Computed values

[r²SCAN+rVV10] SiSe2 (P21/c): unit cell volume (24 atoms) = 650.2 Å³
[DFT-PBEsol] B20 RuGe (P213): unit cell volume = 112.6 Å³, number of formula units Z = 4
[rMS-RPBEl] U2Hf (P6/mmm): unit cell volume = 58.67 Å³, number of atoms in the cell = 3, volume per atom = 19.56 Å³
[r²SCAN+rVV10] Cs2KZn3As3 (P63/mcm): unit cell volume (18 atoms) = 520.4 Å³
[DFT-PBEsol] MgZnIn (P-6m2): unit cell volume = 60.60 Å³, number of atoms in the cell = 3
[PBE+D3(BJ)] S3Cl2 (P21/c): unit cell volume (20 atoms) = 472.1 Å³
[DFT-r2SCAN] Fe6Ga2B (P-62m): unit cell volume = 104.1 Å³, number of atoms in the cell = 9
[r²SCAN+rVV10] CuMn2O4 (P2/m): unit cell volume = 85.75 Å³, number of atoms in the cell = 7, volume per atom = 12.25 Å³
[PET-OMat-S (machine-learned potential)] CoNiAl (P3m1): unit cell volume (3 atoms) = 35.37 Å³
[PBE+D4] alpha-Mg3Sb2: unit cell volume = 131.7 Å³, number of atoms in the cell = 5
[DFT-r2SCAN] Ta2NbO8 (Cmm2): unit cell volume (Z = 2) = 314.6 Å³
[PET-OMat-S (machine-learned potential)] Ag2In (P63/mmc): unit cell volume (Z = 2) = 118.9 Å³
[DFT-PBEsol] AgP2 (P21/c): unit cell volume = 219.1 Å³, number of formula units Z = 4
[DFT-r2SCAN] Si2GeO6 (C2): unit cell volume (18 atoms) = 232.4 Å³, volume per atom = 12.91 Å³
[DFT-r2SCAN] Ca2ThSiN4 (I-42d): unit cell volume (Z = 4) = 433.3 Å³
[DFT-PBEsol] cubic RbBH4 (F-43m): unit cell volume (Z = 4) = 314.0 Å³
[DFT-PBE] Ag2TaNbO6 (R-3): unit cell volume (hexagonal axes) = 372.6 Å³, number of atoms in the cell = 30
[optB88-vdW] PdAs2 (C2/c): unit cell volume (12 atoms) = 247.8 Å³
[PBE+D3] InN (F-43m): unit cell volume (Z = 4) = 125.9 Å³
[PET-OMat-S (machine-learned potential)] W5Al (C2/m): unit cell volume = 191.7 Å³, number of formula units Z = 2
[DFT-r2SCAN] AlSb (P42/mnm): unit cell volume = 247.8 Å³, number of formula units Z = 4
[DFT (LDA)] Li2BaP2 (Fmmm): unit cell volume (20 atoms) = 373.1 Å³
[DFT-PBE] TiSiC2 (P3m1): unit cell volume = 94.69 Å³, number of atoms in the cell = 8
[BEEF-vdW] InAlSn2 (P4/mmm): unit cell volume = 104.5 Å³, number of atoms in the cell = 4, volume per atom = 26.12 Å³